Simulation summary

SevenNet-l3i5 (machine-learned potential) predicts that Ga8N7As (space group F-43m) has a unit cell volume (Z = 4) of 827.3 Å³. r2SCAN+rVV10 gives Y3Ni2PdBi3 (space group Pmm2) a unit-cell volume of 409.0 Å³ and a number of atoms in the cell of 18. rVV10 gives PdNb2S4Se2 (space group C2/m, no. 12) a volume of the conventional unit cell of 376.1 Å³, a number of atoms in the cell of 18 and a volume per atom of 20.89 Å³. r2SCAN+rVV10 predicts that KTb(C2O4)(SO4)·H2O (space group P21/c) has a unit-cell volume (64 atoms) of 735.4 Å³. r2SCAN+U predicts that lithium nickel oxide (LiNi3O6) (space group R3, no. 146) has a unit cell volume (hexagonal axes, Z = 3) of 261.0 Å³. PET-MAD-S 1.6 (machine-learned potential) gives intermetallic Hf6ZrTiRh4 (space group I4mm, no. 107) a unit cell volume of 441.4 Å³ and a number of formula units Z of 2. r²SCAN gives MnO (space group R-3m) a cell volume V (hexagonal axes) of 64.55 Å³ and a number of atoms in the cell of 6. r²SCAN predicts that KCu2(SeO4)2(OH)2 (space group C2/m, no. 12) has a conventional cell volume of 515.8 Å³ and a number of formula units Z of 2. r²SCAN gives w-boron nitride a volume of the conventional unit cell of 23.60 Å³ and a number of atoms in the cell of 4. GGA-PBE gives WZ indium phosphide a cell volume of 105.7 Å³ and a number of formula units Z of 2. PET-OMat-S (machine-learned potential) gives Ir4Sb4TeSe3 (space group R3, no. 146) a unit cell volume (hexagonal axes) of 758.1 Å³, a number of formula units Z of 3 and a volume per atom of 21.06 Å³. GGA-PBEsol predicts that Ir3ZnGa2 (space group P4/mmm) has a unit cell volume of 81.48 Å³, a number of formula units Z of 1 and a volume per atom of 13.58 Å³.